Simulation summary

PBE predicts that Ag2Ba2Se3 [R-3m] has a mass density of 5.78 g/cm3, an energy relative to competing phases of 5 meV/atom and a cohesive energy Ec of 3.62 eV/atom.
r2SCAN predicts that Tb6MgO6Cl8 [P-3m1] has a mass density of 5.17 g/cm3 and an energy relative to competing phases of 4 meV/atom.
r²SCAN+rVV10 predicts that delafossite CuFeO2 [R-3m] has a mass density of 5.61 g/cm3, an energy relative to competing phases of 41 meV/atom and a cohesive energy Ec of 4.93 eV/atom. Experimentally, it has a density of 5.52 g/cm³ (delafossite, calculated from cell of artificial material, X-ray density).
rev-vdW-DF2 predicts that orthorhombic GeS has a mass density of 4.23 g/cm3 and an energy relative to competing phases of 10 meV/atom. Experimentally, it has a density of 4.24 g/cm³ (orthorhombic).
r²SCAN+rVV10 predicts that SICl2 [C2/m] has a mass density of 2.87 g/cm3, an energy relative to competing phases of 119 meV/atom and a cohesive energy Ec of 1.93 eV/atom.
PBE gives MoReO6 [Fm-3m] a mass density of 5.75 g/cm3, an energy relative to competing phases of 18 meV/atom, a cohesive energy Ec of 5.90 eV/atom and a DOS at the Fermi level of 0.16 per eV per atom.
PBE predicts that Cs2BaSrF6 [Fm-3m] has a mass density of 4.10 g/cm3, an energy relative to competing phases of 32 meV/atom and a cohesive energy Ec of 4.56 eV/atom.
r2SCAN predicts that CeIrGe2 [Cmcm] has a mass density of 9.77 g/cm3, an energy relative to competing phases of 16 meV/atom, a cohesive energy Ec of 5.57 eV/atom and a DOS at the Fermi level of 0.71 per eV per atom.
r2SCAN gives Eu3Cu2P3 [R-3m] a mass density of 6.70 g/cm3, an energy relative to competing phases of -25 meV/atom, a cohesive energy Ec of 4.19 eV/atom and a DOS at the Fermi level of 0.88 per eV per atom.
PBE gives LiNbB4 [Immm] a mass density of 4.42 g/cm3, an energy relative to competing phases of 32 meV/atom, a cohesive energy Ec of 6.04 eV/atom and a DOS at the Fermi level of 0.20 per eV per atom.
HSEsol gives La2BrCl2 [R3m] a mass density of 5.01 g/cm3 and an energy relative to competing phases of 114 meV/atom.
r²SCAN+rVV10 gives K2PdI5 [P4/mcc] a mass density of 4.18 g/cm3, an energy relative to competing phases of 46 meV/atom, a cohesive energy Ec of 2.60 eV/atom and a DOS at the Fermi level of 0.08 per eV per atom.